Calculated properties

r²SCAN+SOC gives electron carriers in orthorhombic Hf2MgO5 [#63] a thermoelectric power at 900 K and a carrier density of 1e+18 cm⁻³ of -713 μV K⁻¹, a thermoelectric power at 900 K and a carrier density of 1e+19 cm⁻³ of -515 μV K⁻¹, a thermoelectric power at 900 K and a carrier density of 1e+20 cm⁻³ of -321 μV K⁻¹ and a thermoelectric power at 900 K and a carrier density of 1e+21 cm⁻³ of -147 μV K⁻¹.
r²SCAN gives orthorhombic GaNiW [#65] a density ρ of 12.77 g/cm³, an average nearest-neighbor distance of 2.522 Å, a unit-cell parameter a of 3.984 Å, a b-axis length of 10.37 Å, a c-axis lattice parameter of 3.932 Å and an average distance from the Ga site to its 13 nearest neighbors of 2.740 Å.
r²SCAN+rVV10 predicts that Pm-3m NiAl(110) on Im-3m K(110) has a separation work of 1.01 J/m^2, a shortest distance across the interface of 3.11 Å and a junction contact potential of 2.38 eV.
r²SCAN gives Rh2B [Pnma] a product of resistivity and electron mean free path along the least favourable axis of 16.2 ×10⁻¹⁶ Ω m².
PBEsol gives cubic IrRbAgKH6 [#216] a cell volume per atom of 13.3 Å^3/atom.
r²SCAN+SOC gives orthorhombic Co6Mn5Ti [#71] a titanium orbital moment m_orb for S ∥ a of -0.009 μB and an orbital magnetic moment of titanium with spins along the b axis of -0.010 μB.
r²SCAN gives tetragonal Fe2CuTlSe2S2 [#119] a modulus of rigidity (G) of 20 GPa and a Young's modulus E of 53 GPa.
HSE06 gives tetragonal AgCsI2 [#140] a theoretical energy band gap of 3.76 eV.
r²SCAN+rVV10 gives tetragonal Cu2SrO2 [#141] a formation energy of -1.55 eV atom⁻¹.
HSE06, corrected for spin-orbit coupling gives Fe2P-type Pt2Ge [P-62m] a formation energy of -0.47 eV atom⁻¹.
r²SCAN gives orthorhombic AuNb2Ta [#65] an imaginary dielectric function ε_2 (interband only) at 3 eV of 16 and an imaginary dielectric function ε_2 (interband only) at 5 eV of 13.
r²SCAN+rVV10 predicts that rhombohedral Y8Si3Te4Se [#166] has a width of the photon-energy range with hyperbolic dispersion of 0.00 eV and an average interband contribution to Im(ε) in the 800–2500 nm range of 4.1.